{"formula": "GdFeSb3 (gadolinium iron antimonide)", "sg": "Pbcm", "xc": "r2SCAN+DMFT at 600 K with a fixed double counting, paramagnetic", "paramagnet's gap by DMFT [eV]": 0.0, "largest instantaneous local moment along one axis by DMFT [μB]": 1.86, "paramagnet's largest lasting local moment along one axis by DMFT [μB]": 0.68}
{"formula": "CaSiTeO6", "sg": "P312", "xc": "r²SCAN", "mean phonon frequency (Ca) [cm-1]": 208, "mean phonon frequency (Si) [cm-1]": 493, "mean phonon frequency (Te) [cm-1]": 267, "mean phonon frequency (O) [cm-1]": 512}
{"formula": "Fe7NiN2 (iron nickel nitride)", "sg": "I4/mmm", "xc": "r²SCAN", "remark": "without LO-TO splitting", "highest zone-center phonon [cm⁻¹]": 743}
{"formula": "Sn2Cd2As3P(001) slab", "sg": "C2", "xc": "r²SCAN", "surface ionization energy [eV]": 4.83}